DFT results

## HfVGe (I4/mmm)
r2SCAN meta-GGA results
log moment slope with log volume: 4.78
hydrostatic bulk modulus: 140 GPa

## tetragonal CoRh2Ge (I4/mmm, #139)
DFT-LDA results
bulk modulus: 252 GPa

## SnGeSi4 (P3m1)
PET-OMAD-S (machine-learned potential) results
remark: without LO-TO splitting
highest zone-center phonon: 478 cm⁻¹

## orthorhombic TiHf2SiO8 (Cmm2, #35)
GGA-PBEsol results
mean electronic relative permittivity: 5.246
long-wavelength refractive index (mean over directions): 2.291

## LaPdAu4 (P-6m2)
r2SCAN meta-GGA results
plasma energy: 4.7 eV
root mean square Fermi speed: 0.62 ×10⁶ m/s
states of both spins at Fermi level: 0.44 per eV per atom
electron phonon coupling lambda: 0.65
transport electron phonon coupling: 0.64
phonon energy below which half of the transport coupling lies: 4.5 meV

## BiAuSeS (R3m)
r²SCAN and r²SCAN+rVV10 results
remark: signs depend on the cell's orientation
electrons' part of the Pockels coefficient (r22): 0.60 pm/V
electrons' part of the Pockels coefficient (r13): 0.06 pm/V
electrons' part of the Pockels coefficient (r33): 0.04 pm/V
electrons' part of the Pockels coefficient (r51): 0.06 pm/V

## monoclinic AgSr5Ba (P21/m, #11)
r2SCAN meta-GGA results
mean Bader basin volume (Ba): 56.4 Å³
mean Bader basin volume (Sr): 45.8 Å³
mean Bader basin volume (Ag): 60.4 Å³

## monoclinic Co2NiSe4
r2SCAN meta-GGA results
volume: 16.7 Å³ per atom

## monoclinic Sn2Tl2S5 (C2/c, #15)
r²SCAN+rVV10 results
electron density of states mass: 1.7 m_e
effective density of conduction states at 300 K: 5.6e+19 per cm³
distance to the next conduction band: 0.17 eV
hole mass: 1.0 m_e
hole density of states mass: 2.9 m_e
effective density of valence states at 300 K: 1.2e+20 per cm³

## orthorhombic Ni3Cs4F10 (Cmce, #64)
r²SCAN+U results
electrons per atom (filled shells, Cs 5p): 6.0
band centre from the valence band top (filled shells, Cs 5p): -5.65 eV
electrons per atom (filled shells, Ni 3d): 8.2
band centre from the valence band top (filled shells, Ni 3d): -1.69 eV
electrons per atom (filled shells, F 2p): 5.8
band centre from the valence band top (filled shells, F 2p): -2.40 eV

## monoclinic Sr6PN2F3 (C2/m, #12)
r2SCAN meta-GGA results
mean Bader charge (Sr): 1.46 e
mean Bader charge (P): -2.03 e
mean Bader charge (N): -2.00 e
mean Bader charge (F): -0.91 e

## Ni3Rh3Ir2 (C2/m)
r2SCAN meta-GGA results
plasma frequency: 4.77 eV
rms Fermi velocity: 3.04 ×10⁵ m/s
resistivity times mean free path: 7.38 ×10⁻¹⁶ Ω m²
lowest plasma frequency: 4.36 eV
highest plasma frequency: 5.39 eV
resistivity times mean free path along best axis: 6.15 ×10⁻¹⁶ Ω m²